Computed values

At the PBEsol level, triclinic BaAu₂SiS₃Se [P1, No. 1] (P1 ordering, 40% unlike pairs) shows an energy relative to the P1 order with 50% unlike pairs of -1.131 meV/atom.